Calculated properties

Within sX-LDA, BaLuCuFeO5 (P4mm) (remark: not the ground state; doubtful: the run may have ended in a false, metastable or unconverged electronic or spin state) is found to have a calculated band gap of 0.00 eV. Within r2SCAN+rVV10, francium promethium selenide (FrPmSe<sub>2</sub>) (R-3m) is found to have a distance to the next valence band of 0.00 eV. hafnium vanadium boride (Hf<sub>2</sub>VB<sub>6</sub>) (P6/mmm) was studied in r2SCAN, where its formation energy equals -0.91 eV per atom. InB4PSb2As2 (P1) was studied in r2SCAN, where its mean distance from As to its 3 nearest neighbours equals 2.149 Å. Ca<sub>2</sub>AgAu<sub>3</sub> intermetallic (Cm) was studied in r2SCAN, where its states at Fermi level with spin-orbit coupling equals 0.31 per eV per atom. Within HSE06, a vacancy of Zn next to a vacancy of Zn in wurtzite ZnO (P63mc) (remark: the host may rearrange around v_Zn–v_Zn(-1)) is found to have a binding energy (positive if they attract) (Fermi level at mid-gap) of 0.55 eV. Within PET-OMAD-S (machine-learned potential), substitutional Li on the Ga site (Li<sub>Ga</sub>) in Ca<sub>3</sub>Mg<sub>2</sub>Ga intermetallic (C2/m) (1 in 6) is found to have a substitution energy of 0.94 eV. Within r2SCAN+rVV10, C<sub>10</sub>H<sub>12</sub>IN<sub>5</sub>O<sub>3</sub> (P2<sub>1</sub>) is found to have an energy above hull of 267 meV/atom, a cohesive energy of 4.69 eV/atom, a density of 2.15 g/cm³ and a formation energy with spin-orbit coupling of -0.201 eV/atom. Within r2SCAN and HSE06, silver copper gallium fluoride (AgCuGaF<sub>6</sub>) (C2/c) is found to have a highest polar longitudinal frequency of 576 cm-1. YMn2Cm2O4NCl2 (P-4m2) was studied in HSE06, where its calculated band gap equals 2.32 eV. NbRh5Ge (P4/mmm) was studied in r2SCAN, where its permittivity at 633 nm (ε1) equals 11 and its permittivity at 633 nm (ε2) equals 25. Ba2AlBiSb (Pmmn) was studied in r2SCAN+rVV10, where its field gradient Vzz (Sb) equals 16.8 ×10²¹ V/m², its field gradient's asymmetry (Sb) equals 0.63, its quadrupole coupling size (Sb) equals 220 MHz and its highest NQR line (Sb) equals 61.9 MHz.